Calculated properties

crystal, space group, method, remark, result
tetragonal Ga₄Sb₃As, I-42m, r²SCAN+rVV10, -, conventional cell volume 429.6 Å³; number of formula units Z 2
Hf2ZrSe4Te2, P3m1, r²SCAN+rVV10, -, unit-cell volume 244.5 Å³; number of formula units Z 1
triclinic CH₂N₄, P1, rev-vdW-DF2, -, cell volume V (Z = 1) 71.59 Å³; volume per atom 10.23 Å³
monoclinic Mn₂TaSe₆, C2/m, r²SCAN+U, -, unit cell volume (18 atoms) 418.1 Å³; volume per atom 23.23 Å³
monoclinic La₂V₂Si₃, C2/m, r2SCAN, -, unit cell volume 318.2 Å³; number of formula units Z 2
PdCrO4, Cmmm, r2SCAN, -, unit cell volume (Z = 2) 119.6 Å³
monoclinic CaCoO(AsO₄), C2/c, r2SCAN, -, unit-cell volume 377.9 Å³; number of atoms in the cell 32
CuAu-type InGaP₂, -, r²SCAN+rVV10+SOC, -, conventional cell volume 90.66 Å³; number of formula units Z 1; volume per atom 22.66 Å³
orthorhombic SrTeF₆, Fdd2, r2SCAN, -, unit cell volume 2120 Å³; number of formula units Z 16; volume per atom 16.56 Å³
tetragonal Sc₂RuZn₂, I4/mmm, PET-MAD-S 1.6 (machine-learned potential), doubtful: it relaxed to a cell whose proportions differ from the given one's by over 8%, volume of the conventional unit cell 167.3 Å³; number of atoms in the cell 10
cubic lead fluoride (PbF₂), Fm-3m, PBEsol, -, cell volume V 205.2 Å³; number of formula units Z 4; volume per atom 17.10 Å³
ScAlB2N4, P-6m2, rev-vdW-DF2, -, unit-cell volume (8 atoms) 88.04 Å³